r2SCAN meta-GGA run on HfZnGaAl (space group Pmmm), (111) surface finished: E_vac − E_F = 4.52 eV
r2SCAN meta-GGA run on Ca3Ni2Ge3 (space group Cmcm), (010) surface, no spin finished: E_vac − E_F = 2.45 eV
r2SCAN meta-GGA run on Sc5Ge3 (space group P63/mcm), (10-11) surface, ending in half a plane of Sc over Ge, Sc, ScGe, Sc, Ge and 2 Sc finished: E_vac − E_F = 3.34 eV
r2SCAN meta-GGA run on PdAl2 (space group #225), (100) face, top layer 2 Al, then Pd finished: E_vac − E_F = 3.81 eV
DFT (PBEsol) run on Sc4Pt2AuAg (space group #166), (11-20) face, 11.7 Å slab finished: E_vac − E_F = 3.66 eV
r2SCAN meta-GGA run on FePt2Zn (space group #123), (100) face, top layer FeZn, then 2 Pt finished: E_vac − E_F = 3.66 eV
r2SCAN meta-GGA run on MnNi3Al2 (space group #164), (0001) face, top layer Al, then Ni finished: E_vac − E_F = 3.99 eV
r2SCAN meta-GGA run on ZrRuSi2 (space group Cmcm), (010) surface finished: E_vac − E_F = 4.51 eV
r2SCAN meta-GGA run on Mg2In (space group #189), (11-20) face, top layer Mg, then 3 In finished: E_vac − E_F = 4.00 eV
r2SCAN meta-GGA run on Ce4Tm11S22 (space group C2/m), (100) surface, ending in S over Tm and S finished: E_vac − E_F = 4.30 eV
HISS run on ordered Hf0.5Zr0.5Zn2 (space group #71), (100) face, 6.4 Å slab finished: E_vac − E_F = 4.51 eV
WC run on Si2Te, neutral Si-on-Te antisite in a sheet, 24-atom cell (remark: doubtful) finished: E_vac − E_F = 3.86 eV
r2SCAN+D3(BJ)-ATM run on AgCu3Au4Sn4 (space group #12), (010) face, 19.6 Å slab finished: E_vac − E_F = 4.65 eV
r2SCAN meta-GGA run on Zr8C2N (space group #12), (100) face, top layer Zr, then Zr3C finished: E_vac − E_F = 3.50 eV
DFT (PBEsol) run on SrNiAl2 (space group Cmcm), (001) surface, 10.7 Å film finished: E_vac − E_F = 3.82 eV
r2SCAN+rVV10 run on CaCuBi (space group #194), (0001) face, top layer a half-occupied layer of Ca, then CuBi finished: E_vac − E_F = 1.79 eV
HSE06 hybrid DFT run on FeRh2Al8 (space group Immm), (001) surface, 5.3 Å film (remark: not the ground state) finished: E_vac − E_F = 4.27 eV
r2SCAN meta-GGA run on Mn2CoAl (space group #136), (310) face finished: E_vac − E_F = 4.08 eV
r2SCAN meta-GGA run on C54 TiSi2 (space group #70), (111) face finished: E_vac − E_F = 4.52 eV; vs experiment: TiSi2 (Fddd): work function 3.95 eV
r2SCAN+rVV10 run on Cu3O2(AsF6) (space group #12), (100) face, top layer O, then 2 Cu finished: E_vac − E_F = 5.76 eV
r2SCAN meta-GGA run on HfFe2Si2 (space group #57), (010) face, top layer Fe, then Si finished: E_vac − E_F = 4.30 eV
r2SCAN meta-GGA run on 57R-SiC, (01-12) face, top layer SiC (out of Si3C3), then SiC (out of Si4C4), a half-occupied layer of Si4C4, Si4C4, Si3C3 (out of Si4C4) and Si3C3 finished: E_vac − E_F = 5.08 eV; vs experiment: SiC (phase not stated): work function 3.5 eV (thermionic emission)
DFT (PBEsol) run on HfTa5Mo6 (space group #71), (001) face, 6.8 Å slab finished: E_vac − E_F = 4.81 eV
SOGGA run on SrSn2Ge2, slab cut parallel to the (11-20) plane, roughly 10 angstroms thick, using the ordered phase's crystallographic axes, outermost tin atoms replaced by lead finished: E_vac − E_F = 3.67 eV